DFT results

Ti4GaC2 (titanium gallium carbide) (Cmcm) / r2SCAN / phonon-limited resistivity at 300 K along the best direction in r2SCAN: 19.57 μΩ cm
LaInTe (lanthanum indium telluride) (P4/nmm) / r2SCAN / phonon-limited resistivity at 300 K along the best direction in r2SCAN: 57.70 μΩ cm / ratio of the highest to the lowest resistivity by direction in r2SCAN: 1.39 / phonon-limited resistivity at 77 K by Ziman's formula in r2SCAN: 14.71 μΩ cm / rise of the phonon-limited resistivity with temperature at 300 K in r2SCAN: 0.339 % per K / Drude lifetime of the electrons at 300 K in r2SCAN: 3.3 fs / plasma energy in r2SCAN: 4.85 eV